At the PBEsol+D3(BJ) level, AlBAs2 (space group P-4m2, no. 115) (remark: doubtful: it includes the strain energy of another functional's geometry) shows a mixing energy relative to BAs and AlAs in the F-43m structure of 216.0 meV/atom.